Formula; Space group; System; Theory; Remark; Result
InAlPSb; P2221; -; HSEsol; without LO-TO splitting; highest Γ-point phonon frequency 381 1/cm
HfZrO4; Pc; W on Hf's site next to a vacancy of Hf, an ordered alloy; r2SCAN; "some electrons of W_Hf–v_Hf(-7) may be the host's own; W_Hf–v_Hf(-7) may not be converged; W_Hf–v_Hf can rearrange into a lower defect; a level of W_Hf–v_Hf may be missing"; metastable E(6-/7-) - E_VBM 4.44 eV
orthorhombic Fe3GaSi2; P212121, #19; -; r2SCAN; -; bulk modulus B0 173 GPa
rhombohedral Ni3Mn3S8; R-3m, #166; -; r2SCAN; -; "μ0M 0.37 T; spin polarization at the Fermi level 11 %"
monoclinic rhodium(III) bromide; C2/m, #12; temperature: 300 K; r2SCAN+rVV10; -; "phonon frequency below which 50% of the heat is carried 40 1/cm; phonon frequency below which 90% of the heat is carried 103 1/cm"
monoclinic Np2Mo3Si4; P21/c, #14; -; r2SCAN; -; "μ0M 0.52 T; spin polarization at the Fermi level 5 %"
rhombohedral Zr4CN3; R-3m, #166; -; r2SCAN with the coupling to phonons; -; Sommerfeld constant from r2SCAN with any spin-orbit coupling correction included 9.15 mJ/(mol K²)
Mg6AuGa2; P-62m; -; r2SCAN; -; "L* value 90; color coordinate a* 1; CIE b* 2; chroma (C*ab) 2"
RhNbO4; P2/c; -; r2SCAN shifted to the HSE06 gap; -; "computed absorption onset relative to the band gap 0.52 eV; absorption threshold for vertical transitions at α = 10 μm⁻¹ 2.72 eV; α at 589 nm (direct transitions only) 0.00 per μm; η_max of an ideal 0.5 μm thick solar cell (direct transitions only) 10.2 %"
trigonal BaBiSbO6; P312, #149; -; PBEsol+D3(BJ); doubtful; orientationally averaged effective hole mass (harmonic average) 3.452 mₑ
rhombohedral ZrNb3Mo3Al; R3, #146; -; PBEsol; doubtful: the average over energy may be far from the value at the Fermi level itself, and can even change the other way; near-Fermi-level density of states (DOS, window half-width ≈ 0.2 eV) 0.668 states/eV per atom
K2PrSbS4; P21; -; r2SCAN+rVV10; -; "ρ 3.55 g/cm3; E_hull (compound itself excluded from the hull) 31 meV atom⁻¹"
Cs2SrZn2Se4; C2/m; -; r2SCAN+rVV10; -; "b-axis electron effective mass 0.21 mₑ; effective electron mass at 9° to the a* axis 0.30 mₑ; effective mass of electrons at an angle of 9° to the crystallographic c axis 0.31 mₑ"
hexagonal tin telluride; P63/mmc, #194; -; LDA; -; near-Fermi-level density of states (DOS, window half-width ≈ 0.4 eV) 0.247 states/eV per atom
rhombohedral Y2Co17H3; R-3m, #166; -; r2SCAN; -; "minimum Co–H interatomic distance 1.82 angstrom; distance between nearest cobalt atoms 2.31 angstrom; minimum Y–H interatomic distance 2.41 angstrom"
tetragonal RbAuO(001); I4/mmm, #139; outermost layer RbAuO, subsurface RbAuO, from the bulk band edges; HSE06; -; surface ionisation energy 4.6 eV